Pt2Ag3Au3 (space group Fmmm) | HSE12 | volume of the conventional unit cell 538.7 Å³ | number of atoms in the cell 32
HgGaAlSe4 (space group I-4) | r²SCAN+rVV10 | cell volume (14 atoms) 353.6 Å³
Tl2LiAgBr2Cl2 (space group Pmm2) | vdW-DF-cx | cell volume (8 atoms) 218.9 Å³ | volume per atom 27.36 Å³
Sr2Fe2CP2 (space group C2/m) | PET-OMat-S (machine-learned potential) | unit-cell volume (Z = 2) 245.2 Å³
CrAl (space group P4/nmm) | DFT (r2SCAN) | unit cell volume (Z = 2) 51.45 Å³
HfMo2Si2C5 (space group R3m) | hybrid DFT (HSE06) | volume of the conventional unit cell (hexagonal axes) 369.4 Å³ | number of atoms in the cell 30
Pb6SnSe7 (space group R-3m) | DFT-PBEsol | cell volume (hexagonal axes, 42 atoms) 1180 Å³
Rb2CdGeO4 (space group I-4) | DFT-PBEsol | cell volume 283.8 Å³ | number of atoms in the cell 16 | volume per atom 17.74 Å³
Au2ZnSnS4 (space group I-4) | vdW-DF-cx | conventional cell volume 362.3 Å³ | number of formula units Z 2
Mo4Ir3Pt (space group Cmm2) | hybrid DFT (HSE06) | conventional cell volume 233.2 Å³ | number of formula units Z 2 | volume per atom 14.58 Å³
Ta2Pd (space group I4/mcm) | DFT (r2SCAN) | conventional cell volume (12 atoms) 208.1 Å³ | volume per atom 17.34 Å³
SiB4S4 (space group I-4) | r²SCAN+rVV10 | unit-cell volume 237.6 Å³ | number of formula units Z 2
aluminum niobate (AlNbO4) (space group I41md) | DFT (r2SCAN) | unit cell volume (Z = 4) 247.5 Å³
Na2Sr3O4 (space group R-3m) | r²SCAN+rVV10 | volume of the conventional unit cell (hexagonal axes, Z = 3) 426.3 Å³ | volume per atom 15.79 Å³
Ba2Zn(PO4)2 (space group C2/m) | DFT (r2SCAN) | unit cell volume (Z = 2) 420.7 Å³ | volume per atom 16.18 Å³
Hg3ZnSe2Te2 (space group Amm2) | DFT-PBEsol | unit-cell volume 478.1 Å³ | number of atoms in the cell 16
InSbSe3 (space group Cmc21) | PET-OMat-S+D3(BJ) (machine-learned potential) | conventional cell volume 524.5 Å³ | number of formula units Z 4 | volume per atom 26.23 Å³
Na6ZnGe2 (space group C2/m) | DFT (r2SCAN) | cell volume V (18 atoms) 444.6 Å³ | volume per atom 24.70 Å³
Pt2PdNi3 (space group P3m1) | PET-OMat-S (machine-learned potential) | unit cell volume (Z = 1) 80.62 Å³
BiIrS (space group P213) | hybrid DFT (HSE06) | unit cell volume (12 atoms) 232.2 Å³
Bi3GaO6 (space group R3) | DFT-PBE | unit cell volume (hexagonal axes, 30 atoms) 456.6 Å³
IGZO (InGaZnO4) (space group Imma) | MACE-MPA-0+D3(BJ) (machine-learned potential) | volume of the conventional unit cell (Z = 4) 330.0 Å³ | volume per atom 11.78 Å³
Cd2Hg2S3Se (space group Pm) | DFT (LDA) | volume of the conventional unit cell 196.9 Å³ | number of formula units Z 1 | volume per atom 24.62 Å³
Cu2InGaO4 (space group P2/m) | DFT-PBEsol | unit cell volume (8 atoms) 97.86 Å³ | volume per atom 12.23 Å³